{"formula": "Mg3MoO6", "sg": "No. 146", "xc": "HSE06", "calculated band gap [eV]": 3.9}
{"formula": "ordered GeS0.5Te0.5", "sg": "No. 8", "case": "(001)-plane biaxial strain: +1%", "xc": "PBEsol", "calculated band gap [eV]": 0.4}
{"formula": "Mo2STe3", "sg": "P3m1", "xc": "HSE06", "calculated band gap [eV]": 0.0}
{"formula": "IrCuIn2", "sg": "No. 38", "xc": "r2SCAN", "calculated band gap [eV]": 0.0}